Computed values

TiV₃Ga₂C₂ (P3m1, #156)
functional: DFT-r2SCAN
Ti 3d partial density of states at the Fermi level per eV per Ti atom: 0.57
V 3d partial density of states at the Fermi level per eV per V atom: 0.83
Ga 4s partial density of states at the Fermi level per eV per Ga atom: 0.005
Ga 4p partial density of states at the Fermi level per eV per Ga atom: 0.13
C 2p partial density of states at the Fermi level per eV per C atom: 0.038

Zr₆PdAu₅ (C2/m, #12)
functional: DFT-r2SCAN
Zr 4d partial density of states at the Fermi level per eV per Zr atom: 0.98
Pd 4d partial density of states at the Fermi level per eV per Pd atom: 0.22
Au 5d partial density of states at the Fermi level per eV per Au atom: 0.12

La₅AuIn₂ (Pbam, #55)
functional: DFT-r2SCAN
La 5d partial density of states at the Fermi level per eV per La atom: 1.16
La 4f partial density of states at the Fermi level per eV per La atom: 0.13
Au 5d partial density of states at the Fermi level per eV per Au atom: 0.16
In 5s partial density of states at the Fermi level per eV per In atom: 0.036
In 5p partial density of states at the Fermi level per eV per In atom: 0.62

ZrPd7As2 (I4/mmm)
functional: DFT-r2SCAN
Zr 4d partial density of states at the Fermi level per eV per Zr atom: 0.32
Pd 4d partial density of states at the Fermi level per eV per Pd atom: 0.31
As 4s partial density of states at the Fermi level per eV per As atom: 0.055
As 4p partial density of states at the Fermi level per eV per As atom: 0.64

NaTi₃Bi₅ (P6/mmm, #191)
functional: r2SCAN+rVV10
Ti 3d partial density of states at the Fermi level per eV per Ti atom: 0.82
Bi 6s partial density of states at the Fermi level per eV per Bi atom: 0.016
Bi 6p partial density of states at the Fermi level per eV per Bi atom: 0.27

BaSc₂Sn₂O (P4/mmm, #123)
functional: DFT-r2SCAN
Ba 5d partial density of states at the Fermi level per eV per Ba atom: 0.13
Sc 3d partial density of states at the Fermi level per eV per Sc atom: 0.43
Sn 5s partial density of states at the Fermi level per eV per Sn atom: 0.024
Sn 5p partial density of states at the Fermi level per eV per Sn atom: 0.35
O 2p partial density of states at the Fermi level per eV per O atom: 0.034

Ba₃Sr₃Ag₂Au (P6̄2m, #189)
functional: DFT-r2SCAN
Ba 5d partial density of states at the Fermi level per eV per Ba atom: 1.07
Sr 4d partial density of states at the Fermi level per eV per Sr atom: 0.83
Ag 4d partial density of states at the Fermi level per eV per Ag atom: 0.033
Au 5d partial density of states at the Fermi level per eV per Au atom: 0.052

Ca₈Au₂In (C2/m, #12)
functional: DFT-r2SCAN
Ca 3d partial density of states at the Fermi level per eV per Ca atom: 0.47
Au 5d partial density of states at the Fermi level per eV per Au atom: 0.026
In 5s partial density of states at the Fermi level per eV per In atom: 0.015
In 5p partial density of states at the Fermi level per eV per In atom: 0.71